We ran MACE-MPA-0 (machine-learned potential) on Cs2RbTlPd2S4 (Cm) and found that its formation energy is -0.7 eV per atom. We ran MACE-MPA-0 (machine-learned potential) on ZnCu₂O₄ (I4₁/a, #88) and found that its formation energy is -0.8 eV per atom. We ran DFT-r2SCAN on Pb₃MnCa₅ (P6₃/mcm, #193) and found that its formation energy is -0.5 eV per atom. We ran DFT-HSE06 on NiRu₅W₂ (Amm2, #38) and found that its formation energy is -0.1 eV per atom. When Zn₁₃Mo (C2/m, #12) is calculated with DFT-r2SCAN, the formation energy is 0.0 eV per atom. When CdRbSb (P6₃/mmc, #194) is calculated with MACE-MPA-0+D3(BJ) (machine-learned potential), the formation energy is -0.3 eV per atom. We ran DFT-r2SCAN on Sc6Ga2N (Fm-3m) and found that its formation energy is -0.8 eV per atom. When Al₄Ru₅Zr (P4/mmm, #123) is calculated with DFT-r2SCAN, the formation energy is -0.7 eV per atom. We ran DFT-r2SCAN on InMg₃Sc₂ (Fmmm, #69) and found that its formation energy is -0.2 eV per atom. When HfTi₂CrC₂N₂ (Cm, #8) (m/n superlattice, m = 4, n = 4) is calculated with DFT-r2SCAN (remark: doubtful: it includes the strain energy of another functional's geometry), the formation energy is -1.2 eV per atom. We ran DFT-HSE06 on HfGa₂ZnN₄ (I4̄2m, #121) and found that its formation energy is -0.7 eV per atom. We ran PET-MAD-S 1.6+D3(BJ) (machine-learned potential) on C₄H₅BrIN₃ (P1̄, #2) and found that its formation energy is -0.2 eV per atom.